Calculated properties

PbMnSc in #129; r2SCAN+rVV10; cell volume: 129.7 Å³; number of formula units Z: 2
AuRh<sub>4</sub>Ti<sub>3</sub> in #166; DFT-r2SCAN; unit cell volume (hexagonal axes): 356.3 Å³; number of atoms in the cell: 24
Cd<sub>2</sub>TeS in #33; DFT-r2SCAN; unit cell volume: 479.0 Å³; number of formula units Z: 4; volume per atom: 29.94 Å³
RbCd<sub>4</sub>P<sub>2</sub>Bi in #166; MS-PBEl; unit-cell volume (hexagonal axes, 24 atoms): 688.7 Å³; volume per atom: 28.70 Å³
β-cristobalite-type germanium dioxide in #122; DFT-PBEsol (remark: doubtful: two programs disagree under PBEsol); unit cell volume (12 atoms): 193.4 Å³; volume per atom: 16.12 Å³
MoIn<sub>2</sub>O<sub>6</sub> in #60; DFT-r2SCAN; unit cell volume: 446.8 Å³; number of atoms in the cell: 36
Al<sub>3</sub>Co in #221; CHGNet 0.3.0 (machine-learned potential); unit cell volume: 54.85 Å³; number of formula units Z: 1
HgCd<sub>2</sub>ZnTe<sub>4</sub> in #111; Stillinger-Weber (force field); conventional cell volume: 259.6 Å³; number of formula units Z: 1
Hg<sub>8</sub>Te<sub>3</sub>Se<sub>2</sub>S<sub>3</sub> in #99; SevenNet-0 (machine-learned potential); unit-cell volume: 563.2 Å³; number of formula units Z: 1
Sr2MnFeO6 in C2/m; DFT-r2SCAN; conventional cell volume: 472.4 Å³; number of atoms in the cell: 40
RuY<sub>2</sub>O<sub>6</sub> in #2; DFT-r2SCAN; unit cell volume: 223.6 Å³; number of formula units Z: 2
BSeCl in #38; DFT (LDA); unit cell volume: 134.9 Å³; number of atoms in the cell: 6
gallium nitride in #194; rev-vdW-DF2; cell volume (Z = 2): 63.25 Å³; volume per atom: 15.81 Å³
Cu<sub>5</sub>KS<sub>3</sub> in #39; DFT-r2SCAN; volume of the conventional unit cell: 583.2 Å³; number of formula units Z: 4
PbCd<sub>2</sub>SrTeSe<sub>3</sub> in #6; DFT-PBEsol; unit cell volume (8 atoms): 246.8 Å³
Al<sub>4</sub>Cu<sub>3</sub> in #166; EAM (force field); unit cell volume (hexagonal axes): 279.4 Å³; number of atoms in the cell: 21